DFT results

## PbGe3Sn2S2Se4 in Amm2
r2SCAN meta-GGA results
remark: doubtful: the cell and its end members may not have kept one structure
mixing energy relative to Pb₂SnSSe₂ and Ge₂SnSSe₂ in the I4mm structure: 2.903 meV atom⁻¹